formula  space group  method  result
pyrophanite (MnTiO3)  R-3  BLYP  cell volume (hexagonal axes) 337.5 Å³; number of atoms in the cell 30
trigonal Li3CaMg2C3P3  P-3m1, No. 164  GGA-PBEsol  cell volume (Z = 2) 390.5 Å³